First-principles data

Calculations on I2Mg2S (#165) with HSE06 yield a calculated energy gap of 3.49 eV.
With PET-OMat-S (machine-learned potential), we obtain for Br6Rb2Re (#225) (remark: not the ground state) a cell volume per atom of 35.3 Å^3/atom.
With r²SCAN, we obtain for GaZn4 (#12) an interband contribution to ε2 at 0.5 eV of 70, an interband contribution to ε2 at 0.75 eV of 28, an interband contribution to ε2 at 1 eV of 20, an interband contribution to ε2 at 1.25 eV of 22, an interband contribution to ε2 at 1.5 eV of 28 and an interband contribution to ε2 at 2 eV of 34.
Calculations on AgPdZr4 (#123) with r²SCAN yield an unscreened intraband plasma energy of 3.76 eV, a lowest unscreened intraband plasma energy over electric-field directions of 3.14 eV, an energy of the lowest plasmon mode of 12.86 eV, a Q_LSP (−ε′/ε″) at 633 nm of 0.09, a solar energy absorption of an opaque layer of 39 % and a daylight transmittance of a 10 nm film of 18 %.
With r²SCAN, we obtain for Hf–Mg–Zr–O–N glass (17.6 at.% Hf, 15.3 at.% Mg, 6.3 at.% Zr, 56.6 at.% O and 4.3 at.% N) (remark: a learned potential made the glass) a static dielectric constant ε0 of 17.504.
In the lab, AlLuO3 (Pnma) shows a density of 8.34 g/cm³ (perovskite, single crystal). With r²SCAN, we obtain for AlLuO3 perovskite a distance to the convex hull of 8 meV/atom, a cohesive energy of 6.90 eV/atom and a crystallographic density Dx of 8.37 g/cc.
Calculations on Fe2CoAl (Immm) with PBEsol yield an electron-phonon resistivity at 300 K of 11.0 uOhm cm.
With r²SCAN+rVV10, we obtain for Cl6InNaRb2 (#225) a ΔE(VB1–VB2) of 0.00 eV.
Calculations on NaO6Pd2Pt (#65) with r²SCAN yield a formation energy of -0.75 eV/atom.
With HSE06+SOC, we obtain for Sn5TeS4 (C2/m) a σ/τ at zero doping and T = 600 K of 3.8 ×10¹⁸ per Ω m s and a σ/τ at zero doping and T = 900 K of 7.5 ×10¹⁸ per Ω m s.
Calculations on F6NaPbY (#102) with r²SCAN yield a minimum yttrium–fluorine bond distance d_min of 2.17 Å, a minimum sodium–fluorine bond distance d_min of 2.30 Å and a minimum lead–fluorine bond distance d_min of 2.41 Å.
Calculations on AsO4Sm (#88) with r²SCAN yield a ratio of bulk to shear moduli (K/G) of 2.22, a speed of longitudinal sound waves of 6.18 km s⁻¹, a shear sound velocity of 3.28 km s⁻¹, an average elastic wave velocity vm of 3.66 km s⁻¹, a Debye temperature (ΘD) of 473 K and a minimum phonon thermal conductivity of 1.3 W/mK.
Calculations on W3B (Cmcm) with r²SCAN yield a cell volume per atom of 13.3 Å^3/atom.
Calculations on perovskite DyGaO3 with r²SCAN yield a cell volume per atom of 10.9 Å^3/atom.
With r²SCAN+U, we obtain for Ba5O14V5 (#1) a cell volume per atom of 14.1 Å^3/atom.
With PBEsol, we obtain for HfSnTaTi (#99) (remark: without LO-TO splitting) a highest Γ-point phonon frequency of 242 cm⁻¹.
Calculations on Cl2F3Pu2 (#12) with r²SCAN yield a size of the spin moment per plutonium atom with spin-orbit interaction included of 4.62 Bohr magnetons.
With r²SCAN, we obtain for Pd4AgAu (P2/c) a silver electric field gradient (Vzz) of 1.33 ×10²¹ V/m².
Calculations on Re6S11Sr2 (#167) (at 300 K) with r²SCAN yield a cubic anharmonicity of the forces at classical thermal amplitudes as a percentage of the harmonic term of 12, a percentage contribution of four-phonon processes to the scattering of heat-carrying phonons of 13 and a percentage contribution of tunneling to thermal conductivity of 7.
Calculations on AgAu2Cu2Pd2 (#12) with r²SCAN yield an unscreened intraband plasma energy of 5.99 eV, a lowest unscreened intraband plasma energy over electric-field directions of 5.46 eV, a Q_LSP (−ε′/ε″) at 633 nm of 0.57, a solar energy absorption of an opaque layer of 32 %, a daylight transmittance of a 10 nm film of 32 % and a hyperbolic bandwidth of 0.00 eV.
With PBEsol+DMFT at 600 K with a fixed double counting, we obtain for B2CoFe4Si (#140) a DMFT magnetic-ion character of the band-edge states (lesser of the two edge values, 0 if there is no gap or a broad band defines it) of 0.00 % and a mean long-time local moment on iron in dynamical mean-field theory of 0.97 Bohr magnetons.
With HSE06, we obtain for C13H10Cl2N2O (#2) a calculated minimum direct band gap of 3.49 eV and a calculated SOC-corrected band gap of 3.46 eV.
With r²SCAN+D3(BJ)-ATM, we obtain for a neutral vacant Pt site (Va(Pt)) (site 3 of 4) in Pt9V2Zn (#123) (48-atom cell, from the pure elements) (remark: doubtful: it includes the strain energy of another functional's geometry) a formation energy of 1.87 eV.
With r²SCAN, we obtain for La6Mg23Sb (Fm-3m) a reflectance dip wavelength of 410 nm and a reflectance at the dip minimum of 55 %.